Computed values

- ZnHg3S2Te2 (P3m1, trigonal), biaxially strained by -1.2% in the (0001) plane: r2SCAN meta-GGA strain perpendicular to the (0001) plane 0.889 %
- GaBNAs (P-6m2, hexagonal), biaxially strained by -0.5% in the (0001) plane: r2SCAN+D3(BJ) strain perpendicular to the (0001) plane 0.087 %